orthorhombic BeZnTe$_2$ (space group Pmn2$_1$), Zn-site vacancy by DFT-HSE06 (remark: further charges may be stable) -> E(2-/-) - E$_{VBM}$ 0.55 eV, E$_{CBM}$ - E(2-/-) 2.02 eV
triclinic Ti$_7$LiCs$_3$O$_{16}$ (space group P1), N on the O site, at (0.45, 0.33, 0.58), Wyckoff 1a by DD-RSH-CAM -> E(2+/3+) - E$_{VBM}$ 2.61 eV, E$_{CBM}$ - E(2+/3+) 3.66 eV, E(-/0) - E$_{VBM}$ 2.79 eV, E$_{CBM}$ - E(-/0) 3.48 eV
monoclinic Al$_2$Ca$_3$As$_4$ (space group C2/c), vanadium on the Al site by r2SCAN with HSE06 band edges -> E(0/+) - E$_{VBM}$ 0.18 eV, E$_{CBM}$ - E(0/+) 1.55 eV, E(-/0) - E$_{VBM}$ 1.05 eV, E$_{CBM}$ - E(-/0) 0.68 eV, E(2-/-) - E$_{VBM}$ 1.57 eV, E$_{CBM}$ - E(2-/-) 0.16 eV
rhombohedral BaZrB$_2$O$_6$ (space group R$\bar{3}$), O self-interstitial by DFT-HSE06 -> E(0/+) - E$_{VBM}$ 0.36 eV, E$_{CBM}$ - E(0/+) 5.69 eV, E(2-/0) - E$_{VBM}$ 2.22 eV, E$_{CBM}$ - E(2-/0) 3.83 eV
monoclinic NbLi$_3$O$_4$ (space group P2/c), antisite Li on the Nb sublattice by DFT-HSE06 (remark: further charges may be stable) -> E(0/2+) - E$_{VBM}$ 1.08 eV, E$_{CBM}$ - E(0/2+) 4.40 eV, E(-/0) - E$_{VBM}$ 1.88 eV, E$_{CBM}$ - E(-/0) 3.60 eV, E(2-/-) - E$_{VBM}$ 2.26 eV, E$_{CBM}$ - E(2-/-) 3.22 eV
C8H20Cl4N2Pb (space group P21/c), H vacancy, site 4e at 0.48 0.71 0.28 by DD-RSH-CAM (remark: further charges may be stable; By its imaginary polar vibration the perfect crystal would distort at 0 K, and these numbers are for the undistorted form) -> E(0/+) - E$_{VBM}$ 1.76 eV, E$_{CBM}$ - E(0/+) 3.58 eV, E(-/0) - E$_{VBM}$ 5.05 eV, E$_{CBM}$ - E(-/0) 0.29 eV
rhombohedral WSr$_3$O$_6$ (space group R$\bar{3}$), O-site vacancy, frac. coords [0.03, 0.18, 0.41], Wyckoff symbol 18f by DD-RSH-CAM (remark: further charges may be stable) -> E(+/2+) - E$_{VBM}$ 4.62 eV, E$_{CBM}$ - E(+/2+) 1.74 eV, E(0/+) - E$_{VBM}$ 5.16 eV, E$_{CBM}$ - E(0/+) 1.21 eV
tetragonal BeHg$_4$Se$_5$ (space group I$\bar{4}$), antisite Se on the Hg sublattice by DFT-HSE06 (remark: further charges may be stable) -> E(+/2+) - E$_{VBM}$ 0.17 eV, E$_{CBM}$ - E(+/2+) 0.45 eV, E(0/+) - E$_{VBM}$ 0.19 eV, E$_{CBM}$ - E(0/+) 0.43 eV
rhombohedral WLa$_6$O$_{12}$ (space group R$\bar{3}$), O-site vacancy, frac. coords [0.04, 0.81, 0.4], Wyckoff symbol 18f by r2SCAN with HSE06 band edges (remark: further charges may be stable) -> E(+/2+) - E$_{VBM}$ 3.57 eV, E$_{CBM}$ - E(+/2+) 1.00 eV
zinc-blende SiGe (space group F-43m), C on Si's site next to a vacancy of Si, an ordered alloy by DFT-r2SCAN (remark: C_Si–v_Si(0) can rearrange into a lower defect; C_Si–v_Si can rearrange into a lower defect) -> E(0/+) - E$_{VBM}$ 0.03 eV, E(-/0) - E$_{VBM}$ 0.20 eV
O-Hf-Si glass (16.7 at.% Hf and 16.7 at.% Si, balance O), interstitial Cl atom, site-to-site average by DFT-r2SCAN (remark: the same calculation in HSE06 failed its lab check; a learned potential made the glass) -> E(0/+) - E$_{VBM}$ 0.86 eV, E(-/0) - E$_{VBM}$ 0.51 eV, E(-/+) - E$_{VBM}$ 0.69 eV
ordered Hf$_{0.5}$Zr$_{0.5}$O$_2$ (space group Pc), pair made of Mg on the Hf site and Ga on the Hf site, ordered arrangement of the alloy atoms by DFT-HSE06 (remark: the host may rearrange around Ga_Hf–Mg_Hf(0); the host may rearrange around Ga_Hf–Mg_Hf(-1)) -> E(-/0) - E$_{VBM}$ 1.26 eV, E$_{CBM}$ - E(-/0) 4.32 eV
Ruddlesden-Popper Sr2HfO4 (space group I4/mmm), O vacancy, site 4e at 0 0 0.16 by r2SCAN with HSE06 band edges (remark: further charges may be stable; The perfect crystal gains by a distortion that a defect or a carrier set off in another calculation, so it is probably unstable at 0 K, and these numbers are for the undistorted form) -> E(+/2+) - E$_{VBM}$ 3.27 eV, E$_{CBM}$ - E(+/2+) 2.00 eV, E(0/+) - E$_{VBM}$ 4.07 eV, E$_{CBM}$ - E(0/+) 1.20 eV
bixbyite In$_2$O$_3$ (space group Ia$\bar{3}$), pair made of an interstitial F atom and Ga on the In site by DFT-HSE06 (remark: Ga_In–F_i(+1) can rearrange into a lower defect; Ga_In–F_i(+1) is lower with its parts further apart; Ga_In–F_i can rearrange into a lower defect) -> E(0/+) - E$_{VBM}$ 0.27 eV, E$_{CBM}$ - E(0/+) 2.33 eV
O-Si glass (33.3 at.% Si, balance O), Cr on the Si site, site-to-site average by DFT-HSE06 (remark: this method failed its lab check; a learned potential made the glass; HSE06 spreads holes too much in silica; often metastable) -> E(+/2+) - E$_{VBM}$ -0.45 eV, E$_{CBM}$ - E(+/2+) 7.95 eV
BiSnSbO6 (space group P312), Al on Sn's site by DFT-HSE06 (remark: further charges may be stable) -> E(-/0) - E$_{VBM}$ 0.02 eV, E$_{CBM}$ - E(-/0) 3.43 eV
O-La glass (40 at.% La, balance O), interstitial Ag atom, site-to-site average by DFT-HSE06 (remark: this method failed its lab check; a learned potential made the glass) -> E(2+/3+) - E$_{VBM}$ 1.42 eV, E$_{CBM}$ - E(2+/3+) 3.33 eV, E(+/2+) - E$_{VBM}$ 0.86 eV, E$_{CBM}$ - E(+/2+) 3.89 eV, E(0/+) - E$_{VBM}$ 3.24 eV, E$_{CBM}$ - E(0/+) 1.51 eV
rhombohedral ordered Hg$_{0.5}$Cd$_{0.5}$Te$_{0.5}$Se$_{0.5}$ (space group R3m), Li on the Hg site by r2SCAN+rVV10 with HSE06 band edges -> E(-/0) - E$_{VBM}$ 0.03 eV, E$_{CBM}$ - E(-/0) 0.38 eV
tetragonal PtS (space group P4$_2$/m), interstitial Li atom by DFT-HSE06 -> E(0/+) - E$_{VBM}$ 1.21 eV, E$_{CBM}$ - E(0/+) 0.04 eV
X1-Y$_2$SiO$_5$, O self-interstitial by r2SCAN with HSE06 band edges (remark: further charges may be stable) -> E(+/2+) - E$_{VBM}$ 0.46 eV, E$_{CBM}$ - E(+/2+) 6.06 eV, E(0/+) - E$_{VBM}$ 1.06 eV, E$_{CBM}$ - E(0/+) 5.46 eV, E(2-/0) - E$_{VBM}$ 2.92 eV, E$_{CBM}$ - E(2-/0) 3.60 eV
zinc blende BN, pair made of a B-site vacancy and Mg on the B site by DFT-HSE06 (remark: Mg_B–v_B(-4) may not be converged; Mg_B–v_B can rearrange into a lower defect) -> E(4-/3-) - E$_{VBM}$ 5.05 eV, E$_{CBM}$ - E(4-/3-) 0.74 eV
rock salt SrSe (space group Fm$\bar{3}$m), interstitial Li atom by r2SCAN+rVV10 with HSE06 band edges -> E(0/+) - E$_{VBM}$ 3.02 eV, E$_{CBM}$ - E(0/+) 0.05 eV
monoclinic C$_2$H$_9$BKN (space group P2$_1$/c), O on the N site by DFT-HSE06 -> E(0/+) - E$_{VBM}$ 2.02 eV, E$_{CBM}$ - E(0/+) 3.00 eV, E(-/0) - E$_{VBM}$ 3.89 eV, E$_{CBM}$ - E(-/0) 1.13 eV
orthorhombic AgRbSe$_4$ (space group P2$_1$2$_1$2$_1$), As on the Se site, at (0.14, 0.36, 0.82), Wyckoff 4a by r2SCAN+rVV10 with HSE06 band edges -> E(0/+) - E$_{VBM}$ 0.45 eV, E$_{CBM}$ - E(0/+) 1.50 eV, E(-/0) - E$_{VBM}$ 1.02 eV, E$_{CBM}$ - E(-/0) 0.93 eV